AlCrO4H2 in #164 | r²SCAN | unit cell volume: 64.16 Å³ | number of atoms in the cell: 8
SnGeSi2O8 in #6 | SevenNet-l3i5+D3(BJ) (machine-learned potential) | unit cell volume: 111.9 Å³ | number of formula units Z: 1 | volume per atom: 9.327 Å³
PbTi3O7 in #8 | HSE06 | unit cell volume (44 atoms): 534.6 Å³
CoRuSi in #129 | r²SCAN | unit cell volume (Z = 2): 73.20 Å³ | volume per atom: 12.20 Å³
La2YF3Br6 in C2/m | HSE06+D3(BJ) | unit cell volume (24 atoms): 698.1 Å³
RuLiGa2 in #225 | PBEsol | unit cell volume: 214.2 Å³ | number of atoms in the cell: 16
Ag2CdBr5 in #63 | r2SCAN+rVV10 | unit cell volume: 949.8 Å³ | number of atoms in the cell: 32 | volume per atom: 29.68 Å³
PdNi4 in #139 | PET-OMat-S (machine-learned potential) | unit cell volume (Z = 2): 117.6 Å³ | volume per atom: 11.76 Å³
Ru2GeSi in P4/mmm | PBEsol | unit cell volume: 51.70 Å³ | number of formula units Z: 1
Rb2LiCl3 in #129 | r2SCAN+rVV10 | unit cell volume (12 atoms): 328.9 Å³
Cu2O(OH)F in #9 | r²SCAN | unit cell volume (Z = 4): 298.6 Å³
ZnHg7Se2Te4S2 in #1 | PBEsol | unit cell volume: 473.9 Å³ | number of formula units Z: 1 | volume per atom: 29.62 Å³
α-quartz silicon dioxide | SCAN | unit cell volume: 112.7 Å³ | number of formula units Z: 3
Hf4CN3 in P-3m1 | PBEsol | unit cell volume (Z = 1): 93.16 Å³
Li7RhPbSi in #38 | r²SCAN | unit cell volume (20 atoms): 321.2 Å³
TiCuSi in Pnma | r²SCAN | unit cell volume (Z = 4): 163.0 Å³
BaCuAs in #187 | rSCAN | unit cell volume (3 atoms): 75.40 Å³ | volume per atom: 25.13 Å³
B2 PdAl in Pm-3m | r²SCAN | unit cell volume: 28.42 Å³ | number of atoms in the cell: 2
HfTiSi2 in #11 | SevenNet-l3i5 (machine-learned potential) | unit cell volume: 129.6 Å³ | number of formula units Z: 2
Ir3Si2 in R-3c | r²SCAN | unit cell volume (hexagonal axes): 429.0 Å³ | number of formula units Z: 6 | volume per atom: 14.30 Å³
iron (Fe) in #225 | rVV10 | unit cell volume: 42.83 Å³ | number of atoms in the cell: 4 | volume per atom: 10.71 Å³
PbTaF7 in P21/m | r²SCAN | unit cell volume (18 atoms): 243.0 Å³ | volume per atom: 13.50 Å³
CePdSn in #216 | LDA | unit cell volume: 283.8 Å³ | number of formula units Z: 4
Hf2NbFe in #129 | r²SCAN | unit cell volume: 143.2 Å³ | number of formula units Z: 2